Calculated properties

Formula & Symmetry & System & Theory & Remark & Result \\
\hline
SrCu2O2 & I41/amd & -2% biaxial strain in the (100) plane & PBEsol & - & m_h* (harmonic average over directions) 0.648 m_e; E_strained − E_unstrained 7.212 meV atom⁻¹; mean biaxial stress (tension positive) -4.010 GPa \\
amorphous Si56Mg44 oxynitride with 30% N & - & - & HSE06 & a learned potential made the glass & calculated E_gap (incl. tail states) 4.173 eV \\
Al5MgSc2 & Amm2 & - & r²SCAN & - & bare Drude plasma energy 4.45 eV; smallest eigenvalue of the unscreened plasma frequency tensor 4.19 eV; energy of the lowest-lying plasmon 14.84 eV; plasmonic quality factor −ε_1/ε_2 at 633 nm 0.01; opaque-surface solar absorptance α_sol 39 %; T_vis of a 10 nm film 16 % \\
MgZnTe2 & I-42d & V on Mg's site, in the growth that favours it most & r2SCAN+rVV10 with HSE06 band edges & - & formation energy in the +2 charge state with the Fermi level at the valence band maximum 0.40 eV; formation energy in the +1 charge state with the Fermi level at the valence band maximum 0.06 eV; formation energy in the 0 charge state with the Fermi level at the valence band maximum 1.10 eV; formation energy in the -1 charge state with the Fermi level at the valence band maximum 3.58 eV; formation energy in the -2 charge state with the Fermi level at the valence band maximum 6.91 eV \\
Cs2TeI3Cl3 & Fmm2 & - & PBEsol & doubtful: the cell and its end members may not have kept one structure & enthalpy of mixing ΔH_mix from the Fm-3m end members Cs2TeI6 and Cs2TeCl6 22.96 meV atom⁻¹ \\
C16H14Cl2Cu2N2O2 & P21/c & - & r2SCAN+rVV10 & - & b-axis hole mass m_h,b 3.5 m_e; c-axis hole mass m_h,c 14 m_e \\
TaDyCa2O6 & Pc & - & a learned potential, harmonic, on a structure that the potential relaxed and DFT didn't & - & wavenumber of the lowest-lying q = 0 optical phonon computed with an ML potential (negative for an unstable mode) 54 cm-1; highest Γ-point phonon frequency without LO-TO splitting (machine-learning potential) 766 cm-1; lowest phonon frequency at cell-doubling wavevectors from a machine-learning potential (negative if imaginary) 32 cm-1; MLIP minimum phonon frequency ω_min (negative if imaginary, otherwise 0) 0 cm-1; phonon ω_max (MLIP) 775 cm-1; average phonon frequency from a machine-learning interatomic potential 330 cm-1 \\
Al7Ag5 & Pmm2 & - & r²SCAN & - & Ag 4d PDOS at E_F (states/eV/Ag atom) 0.060; Al 3p PDOS at E_F (states/eV/Al atom) 0.27 \\